* Mn₄Al₅Si₃ in P4mm: r²SCAN+rVV10 bulk modulus 161 GPa
* amorphous germanium-silicon-selenium (9 at.% Ge, 32 at.% Si and 59 at.% Se): r2SCAN (remark: a learned potential made the glass) static dielectric constant 8.439
* Mg₁₄SnSb in P6̄m2, Sb-121 Moessbauer spectrometry: r2SCAN isomer shift against InSb (Sb) -0.99 mm/s, quadrupole coupling (Sb) -3.10 mm/s, field gradient Vzz (Sb) 7.07 ×10²¹ V/m², field gradient's asymmetry (Sb) 0.00
* magnesium orthotellurate in R3, at 600 K: r2SCAN lattice thermal conductivity (a) 5.4 W/(m K), lattice thermal conductivity (b) 5.4 W/(m K), lattice thermal conductivity (c) 5.1 W/(m K)